We ran r2SCAN+rVV10 on Mg<sub>2</sub>CdSe<sub>3</sub> (Cc) and found that its cell volume (24 atoms) is 642.5 Å³.

When In<sub>3</sub>GaBi<sub>4</sub> (P-43m) is calculated with PBEsol, the unit cell volume is 290.8 Å³ and the number of formula units Z is 1.

When beta-V<sub>2</sub>O<sub>5</sub> (P2<sub>1</sub>/m) is calculated with r2SCAN+rVV10, the unit cell volume (14 atoms) is 156.0 Å³ and the volume per atom is 11.14 Å³.

We ran PBE on Hg<sub>2</sub>PBr (R3m) and found that its conventional cell volume (hexagonal axes, 12 atoms) is 381.5 Å³ and its volume per atom is 31.80 Å³.

When LuNiSn<sub>4</sub> (Cmmm) is calculated with r²SCAN, the volume of the unit cell (Z = 4) is 542.6 Å³.

When V<sub>3</sub>IrN (Pm-3m) is calculated with PET-OMat-S (machine-learned potential), the unit cell volume (Z = 1) is 59.96 Å³.

We ran r²SCAN on FeNi<sub>2</sub>P (Pnma) and found that its unit cell volume (16 atoms) is 180.6 Å³.

When Na<sub>4</sub>Ba<sub>5</sub>W<sub>7</sub>O<sub>28</sub> (P2) is calculated with r²SCAN, the unit cell volume (44 atoms) is 742.7 Å³.

We ran PBEsol on TiWO<sub>5</sub> (C2/c) and found that its conventional cell volume is 412.5 Å³ and its number of atoms in the cell is 28.

When Ag2Be3O4 (R-3m) is calculated with r²SCAN, the cell volume V (hexagonal axes, Z = 6) is 533.0 Å³ and the volume per atom is 9.870 Å³.

We ran r²SCAN on KCa<sub>3</sub>Ni<sub>3</sub>Ru<sub>6</sub>P<sub>9</sub> (Fmmm) and found that its volume of the unit cell is 3045 Å³ and its number of formula units Z is 8.

When La<sub>3</sub>Pb (Pm-3m) is calculated with PBE+D3(BJ), the cell volume is 125.1 Å³ and the number of formula units Z is 1.

We ran r²SCAN on Ru<sub>2</sub>Ni<sub>4</sub>AlGe<sub>5</sub> (I4/mmm) and found that its unit cell volume is 305.4 Å³ and its number of formula units Z is 2.

We ran r²SCAN on CaTi3N4 (R-3m) and found that its unit cell volume (hexagonal axes, Z = 3) is 250.1 Å³.

We ran r²SCAN on Fe<sub>3</sub>Sn<sub>2</sub> (Pnma) and found that its unit cell volume is 323.2 Å³ and its number of formula units Z is 4.

When CuPtO<sub>2</sub> (Pmna) is calculated with r2SCAN+U, the unit cell volume (8 atoms) is 94.56 Å³.

When MgZn2O3 (I-4m2) is calculated with PBEsol, the unit cell volume is 142.2 Å³, the number of formula units Z is 2 and the volume per atom is 11.85 Å³.

When Sc<sub>5</sub>Sb<sub>4</sub>Se (Immm) is calculated with MACE-MPA-0 (machine-learned potential), the volume of the unit cell is 492.6 Å³, the number of formula units Z is 2 and the volume per atom is 24.63 Å³.

We ran HSE06+D3 on GeSb<sub>4</sub>S<sub>7</sub> (P-3m1) and found that its unit cell volume (Z = 1) is 267.8 Å³.

When La2Cu15Al2 (R-3m) is calculated with r²SCAN, the cell volume (hexagonal axes) is 818.5 Å³ and the number of formula units Z is 3.

We ran r²SCAN on Mn<sub>2</sub>Pd<sub>5</sub>Pt<sub>5</sub> (C2/m) and found that its unit cell volume (24 atoms) is 358.8 Å³ and its volume per atom is 14.95 Å³.

When B5N4P (Imm2) is calculated with r²SCAN, the unit cell volume (20 atoms) is 139.1 Å³ and the volume per atom is 6.955 Å³.

When CuPt-ordered Ga2PAs (R3m) is calculated with mBEEF, the unit cell volume (hexagonal axes) is 259.5 Å³ and the number of atoms in the cell is 12.

We ran r²SCAN on Th<sub>3</sub>WN<sub>6</sub> (R-3m) and found that its cell volume V (hexagonal axes) is 457.8 Å³, its number of atoms in the cell is 30 and its volume per atom is 15.26 Å³.

When Ca<sub>8</sub>InGa<sub>2</sub> (C2/m) is calculated with r²SCAN, the volume of the conventional unit cell (Z = 2) is 698.1 Å³.

We ran PBEsol on ZrNiSiH (P-6m2) and found that its volume of the conventional unit cell (Z = 1) is 46.44 Å³ and its volume per atom is 11.61 Å³.

We ran HSE06 on Be<sub>2</sub>Ga<sub>5</sub>P<sub>5</sub>Se<sub>2</sub> (R3m) and found that its cell volume (hexagonal axes, 42 atoms) is 824.0 Å³.

We ran GFN1-xTB (tight binding) on Ga4SnO8 (C2/m) and found that its cell volume V is 299.7 Å³, its number of atoms in the cell is 26 and its volume per atom is 11.53 Å³.

We ran HSE06 on CdHfTa<sub>2</sub>O<sub>8</sub> (C2/c) and found that its unit cell volume (Z = 4) is 591.8 Å³ and its volume per atom is 12.33 Å³.

We ran MACE-MPA-0 (machine-learned potential) on Cd<sub>3</sub>N (P-6m2) and found that its volume of the unit cell (4 atoms) is 74.85 Å³ and its volume per atom is 18.71 Å³.

When Ir is calculated with rSCAN, the cell volume V is 56.75 Å³ and the number of atoms in the cell is 4.

We ran PET-OMat-S (machine-learned potential) on Zn<sub>5</sub>HgS<sub>2</sub>Te<sub>4</sub> (P3m1) and found that its volume of the conventional unit cell (12 atoms) is 329.3 Å³.